Simulation summary

- Ba4Pa3VO12 in Im-3m, #229: DFT (r2SCAN) average interband contribution to Im(ε) in the 800–2500 nm range 0.25
- HfFeRhAl in F-43m, #216, at 300 kelvin: DFT (r2SCAN) lattice heat conductivity 19 W m⁻¹ K⁻¹, κ_L (isotopically pure) 19 W m⁻¹ K⁻¹, lattice thermal conductivity at a grain size of 100 nm 9.0 W m⁻¹ K⁻¹, lattice thermal diffusivity (D_lat) 7.2 mm²/s, isochoric volumetric heat capacity 2.62 MJ/(m³ K), anharmonic phonon linewidth as a percentage of phonon frequency (weighted by heat capacity) 0.46
- HfSnSSe3 in P3m1, #156, P = 1.5 GPa: rVV10 lowest Γ-point phonon frequency excluding acoustic modes (imaginary reported as negative) 25.03 cm⁻¹
- Ca2ScPt4Al3 in P-4m2, #115: DFT (r2SCAN) 400–700 nm absorption cross section per volume of a sphere in water in the small-particle limit 26 μm²/μm³, 700–1350 nm absorption cross section per volume of a sphere in water in the small-particle limit 5.6 μm²/μm³
- Ag(111) on top of Al-terminated LiAlO2(101): r2SCAN+rVV10 with HSE06 band edges Schottky barrier Φ_n 3.29 eV
- Ge3As2Te6 in R-3m, #166: r2SCAN+rVV10 net spin moment 0.00 μB/atom
- Ta(110) on LiF(001) (rock salt structure): r2SCAN+rVV10 (remark: this method failed a lab check: a work of adhesion's change between two substrates) work of separation 0.31 J/m^2, work of adhesion W_ad (at most 2γ_metal) 0.31 J/m^2, contact angle 153 °
- PbBi2Po2S2 in R-3m, #166, at 300 kelvin: r2SCAN+rVV10 lattice heat conductivity 1.0 W m⁻¹ K⁻¹, κ_L (isotopically pure) 1.0 W m⁻¹ K⁻¹, lattice thermal conductivity at a grain size of 100 nm 0.81 W m⁻¹ K⁻¹, lattice thermal diffusivity (D_lat) 0.77 mm²/s, isochoric volumetric heat capacity 1.31 MJ/(m³ K), anharmonic phonon linewidth as a percentage of phonon frequency (weighted by heat capacity) 7.7
- LaRu3B2 in P6/mmm, (10-10) surface, ending in half a plane of LaRu over B: DFT (r2SCAN) Ru surface-atom displacement along the outward normal, referenced to the slab center -0.30 Å, La surface-atom displacement along the outward normal, referenced to the slab center -0.36 Å
- AlBr2I in Cmcm: DFT (PBEsol) D_calc 4.204 g/cm³, average nearest-neighbor distance ⟨d_NN⟩ 2.619 Å, unit cell dimension a 3.477 Å, unit-cell parameter b 13.19 Å, unit-cell edge length c 10.80 Å, mean distance between the aluminum site and the 9 closest atoms 3.002 Å
- Tb3ONSe2 in C2/m, #12, Mg at the Tb position, Wyckoff 4i, x = 0.19, y = 0, z = 0.68, growth conditions giving the defect its lowest formation energy: r2SCAN with HSE06 band edges (remark: further charges may be stable) defect formation energy E^f for a mid-gap Fermi level 1.18 eV
- Au2ScRuO6 in Imma, #74: r2SCAN+rVV10 largest atom-resolved magnetic moment 1.04 μB, magnetization 0.00 T, modulus of the electron spin polarization P(E_F) 0.00 %, energy of the lowest non-ferromagnetic order relative to the ferromagnetic state -5 meV per magnetic atom